Calculated properties

[r2SCAN] Al4 Mn3 [#12]: electrons per atom (filled shells, Mn 3d) = 5.7, band centre from the Fermi level (filled shells, Mn 3d) = -2.58 eV, electrons per atom (filled shells, Al 3p) = 2.4, band centre from the Fermi level (filled shells, Al 3p) = -3.88 eV
[r2SCAN] Tl3Cr2HfS6 [C2/m]: states at the Fermi level = 0.19 per eV per atom
[LDA] As1 Rh1 Ti1 [#216]: formation energy = -0.91 eV/atom
[r2SCAN] TiSn3F12 [P-1]: calculated band gap = 3.03 eV
[r2SCAN] Nb3 Se6 V1 [#182]: electrons per atom (filled shells, Nb 4d) = 4.2, band centre from the Fermi level (filled shells, Nb 4d) = -3.05 eV, electrons per atom (filled shells, V 3d) = 3.8, band centre from the Fermi level (filled shells, V 3d) = -2.28 eV, electrons per atom (filled shells, Se 4p) = 4.4, band centre from the Fermi level (filled shells, Se 4p) = -4.06 eV
[r2SCAN] Pt2 Ru1 Ta1 [#123]: nearest neighbours (Pt–Pt) = 2.73 Å, nearest neighbours (Ta–Ru) = 2.73 Å
[r2SCAN] B5 Ga1 P6 [#156], (10-10)-plane biaxial strain: -1.5%: density of states within about 0.4 eV of the Fermi level = 0.068 states/eV per atom, energy relative to the unstrained cell = 7.035 meV/atom, mean in-plane stress, positive in tension = -5.998 GPa
[r2SCAN] Rb1 S4 Y1 [#125]: rms displacement at 298 K (Rb, c) = 0.120 Å, rms displacement at 298 K (Rb, perpendicular to c) = 0.153 Å, rms displacement at 298 K (Y, c) = 0.106 Å, rms displacement at 298 K (Y, perpendicular to c) = 0.084 Å, rms displacement at 298 K (S, c) = 0.114 Å, rms displacement at 298 K (S, perpendicular to c) = 0.096 Å